{"formula": "Nb2Cr3Mo", "sg": "R-3m", "xc": "PBEsol", "volume of the conventional unit cell (hexagonal axes, Z = 3) [Å³]": 258.1}
{"formula": "CoAlCrBSe6", "sg": "P-3", "xc": "r2SCAN+rVV10", "volume of the conventional unit cell (Z = 8) [Å³]": 1613}